Simulation summary

When NaSeO4 (space group P-1) is calculated with HISS, the unit cell volume is 171.5 Å³ and the number of atoms in the cell is 12.

We ran r²SCAN on orthorhombic CuYS2 (space group P212121) and found that its volume of the unit cell is 320.3 Å³ and its number of formula units Z is 4.

We ran r²SCAN on orthorhombic MnLaSi2 (space group Cmcm) and found that its unit cell volume is 314.1 Å³ and its number of atoms in the cell is 16.

When NaN3 (space group R-3m) is calculated with GGA-PBEsol, the unit cell volume (hexagonal axes) is 176.0 Å³ and the number of atoms in the cell is 12.

We ran vdW-DF-cx on Ir2PtNi (space group I-4m2) and found that its unit cell volume (8 atoms) is 108.4 Å³.

When γ′-trinickel aluminide (space group Pm-3m) is calculated with r²SCAN+rVV10, the unit cell volume is 43.48 Å³ and the number of formula units Z is 1.

When Rb3Al2H3F6 (space group P63/m) is calculated with r²SCAN+rVV10, the volume of the unit cell is 606.2 Å³, the number of formula units Z is 2 and the volume per atom is 21.65 Å³.

We ran r²SCAN on trigonal BiCaLiF6 (space group P-31c) and found that its volume of the conventional unit cell is 257.8 Å³, its number of formula units Z is 2 and its volume per atom is 14.32 Å³.

We ran MACE-MPA-0 (machine-learned potential) on monoclinic NbTaLi2O6 (space group C2) and found that its conventional cell volume is 252.9 Å³ and its number of formula units Z is 2.

When Ba2TiRuO6 (space group P4/mmm) is calculated with GGA-PBE, the unit cell volume (Z = 1) is 130.8 Å³.

We ran r²SCAN on tetragonal Ti3Si (space group I4/mmm) and found that its unit cell volume (Z = 2) is 125.0 Å³.

When orthorhombic GaCsSb4 (space group Pnma) is calculated with r²SCAN, the unit-cell volume is 873.1 Å³ and the number of formula units Z is 4.

When tetragonal CsICl (space group I4/mmm) is calculated with r²SCAN+rVV10, the unit cell volume (Z = 4) is 525.0 Å³.

We ran HSE on hexagonal PdSrO3 (space group P63/mmc) and found that its unit cell volume (Z = 2) is 135.4 Å³ and its volume per atom is 13.54 Å³.

We ran HISS on Ta2Co2SiGe (space group Pm) and found that its unit-cell volume is 83.53 Å³ and its number of formula units Z is 1.

We ran r²SCAN+rVV10 on antiperovskite La3AlN (space group Pm-3m) and found that its unit cell volume is 131.2 Å³ and its number of formula units Z is 1.

We ran SevenNet-0 (machine-learned potential) on orthorhombic In2NiCuAg4 (space group Pmm2) and found that its unit cell volume is 137.1 Å³ and its number of atoms in the cell is 8.

We ran DFT-LDA on hexagonal ZnKP (space group P-6m2) and found that its cell volume V is 68.97 Å³, its number of atoms in the cell is 3 and its volume per atom is 22.99 Å³.

When K6Ta3Nb3O12(BO3)4 (space group P-62m) is calculated with r²SCAN, the volume of the unit cell is 525.2 Å³, the number of formula units Z is 1 and the volume per atom is 13.13 Å³.

We ran r²SCAN on cubic RhCoTiSi (space group F-43m) and found that its unit cell volume is 205.9 Å³ and its number of formula units Z is 4.

We ran PET-MAD-S 1.6 (machine-learned potential) on Cs5RbCl6 (space group P2/m) and found that its unit-cell volume (Z = 1) is 415.8 Å³.

When rhombohedral Al3WHf2 (space group R-3m) is calculated with r²SCAN, the volume of the unit cell (hexagonal axes, Z = 3) is 313.6 Å³.

When monoclinic Cr2Li4Na2O7 (space group C2) is calculated with PBE+U, the unit cell volume (Z = 2) is 296.4 Å³.

When orthorhombic AlAgSeTe (space group I212121) is calculated with PET-OMAD-S (machine-learned potential), the conventional cell volume is 430.9 Å³, the number of atoms in the cell is 16 and the volume per atom is 26.93 Å³.